DFT results

DFT (PBEsol) run on TaFeB in P-62m finished: cell volume V = 96.03 Å³, number of formula units Z = 3, volume per atom = 10.67 Å³
MS2 run on alpha-strontium finished: volume of the unit cell (4 atoms) = 221.0 Å³, volume per atom = 55.24 Å³
r2SCAN meta-GGA run on YFe₂Ge₂ in I4/mmm finished: cell volume (10 atoms) = 166.7 Å³
MACE-MPA-0 (machine-learned potential) run on ZrSiSe in P4/nmm finished: conventional cell volume (6 atoms) = 111.4 Å³
r2SCAN meta-GGA run on Zr₃AlC in Pm-3m finished: unit cell volume = 92.27 Å³, number of formula units Z = 1
vdW-DF3-opt2 run on V₃In in P6₃/mmc finished: cell volume V = 122.1 Å³, number of atoms in the cell = 8
SevenNet-l3i5 (machine-learned potential) run on KNbO₃ (potassium niobate) in Amm2 finished: unit cell volume (Z = 2) = 137.1 Å³
EAM (force field) run on CoPd₂Pt₂Ni₄ in Imm2 finished: volume of the unit cell (Z = 2) = 226.6 Å³
rev-vdW-DF2 run on NaCaCu₂O₄ in Amm2 finished: cell volume (Z = 2) = 198.9 Å³
r2SCAN meta-GGA run on KScS₂ in R-3m finished: unit-cell volume (hexagonal axes) = 276.0 Å³, number of atoms in the cell = 12
vdW-DF3-opt2 run on Bi₂Sb₂Se₃ in R-3m finished: conventional cell volume (hexagonal axes) = 619.1 Å³, number of atoms in the cell = 21
r2SCAN meta-GGA run on SrTiSb in I4/mmm finished: conventional cell volume = 332.1 Å³, number of atoms in the cell = 12, volume per atom = 27.68 Å³
Stillinger-Weber (force field) run on Zn5HgSe2Te4 in P3m1 finished: volume of the unit cell = 325.9 Å³, number of atoms in the cell = 12
HSE06 hybrid DFT run on Li4LuSc3Te8 in C2/m finished: conventional cell volume (32 atoms) = 829.7 Å³
r2SCAN meta-GGA run on CsRbCa₂H₆ in Fm-3m finished: unit cell volume = 760.8 Å³, number of formula units Z = 4
DFT (PBE) run on rutile tantalum dioxide in P4₂/mnm finished: volume of the conventional unit cell (Z = 2) = 71.83 Å³